Calculated properties

At the HSE06 level, BaLaCuS2Te in Cmcm, orthorhombic shows a volume of the unit cell of 717.0 Å³ and a number of formula units Z of 4.
According to r2SCAN, TlCrBr3 in C2/c, monoclinic has a unit cell volume of 605.0 Å³, a number of atoms in the cell of 20 and a volume per atom of 30.25 Å³.
At the r2SCAN+rVV10 level, SiO2 in Pna2_1, orthorhombic shows a cell volume (24 atoms) of 384.0 Å³.
According to r2SCAN, catamarcaite Cu6GeWS8 has a conventional cell volume (32 atoms) of 604.5 Å³.
At the r2SCAN level, NaCaAgC4 in R3m, rhombohedral shows a volume of the conventional unit cell (hexagonal axes) of 457.2 Å³, a number of atoms in the cell of 21 and a volume per atom of 21.77 Å³.
At the MACE-MPA-0 (machine-learned potential) level, KGaS2 in Pna2_1, orthorhombic shows a unit-cell volume (16 atoms) of 421.0 Å³.
According to PET-OMat-S (machine-learned potential), YSc3InN5 in Cm has a cell volume of 249.5 Å³, a number of atoms in the cell of 20 and a volume per atom of 12.48 Å³.
According to r2SCAN+rVV10, Zn2SeS in P-4m2 has a volume of the conventional unit cell of 83.54 Å³ and a number of atoms in the cell of 4.
At the r2SCAN+rVV10 level, Na8PdBi7Sb2 in Cmmm, orthorhombic shows a unit-cell volume (Z = 2) of 955.4 Å³ and a volume per atom of 26.54 Å³.
At the r2SCAN+rVV10 level, Tl3I2Br in Immm, orthorhombic shows a cell volume V (Z = 2) of 479.4 Å³ and a volume per atom of 39.95 Å³.
At the r2SCAN level, Nb6AlTe in F4_132, cubic shows a unit-cell volume (Z = 8) of 1145 Å³.
At the r2SCAN level, CaAlAtO6 in P-31c shows a cell volume V of 232.0 Å³ and a number of atoms in the cell of 18.